Computed values

Formula	Symmetry	System	Functional	Remark	Result
La4Bi2N2S	C2/m, #12	-	r²SCAN+rVV10	-	mean Bader basin volume V_Bader of La 23.2 Å^3; mean Bader basin volume V_Bader of Bi 47.7 Å^3; mean Bader basin volume V_Bader of N 17.1 Å^3; mean Bader basin volume V_Bader of S 26.6 Å^3
Y3IrO6	R-3, #148	substitutional Mg impurity at the Y site (MgY)	hybrid DFT (HSE06)	further charges may be stable	transition level ε(0/−) measured from the VBM 0.71 eV; transition level ε(0/−) measured down from the CBM 3.14 eV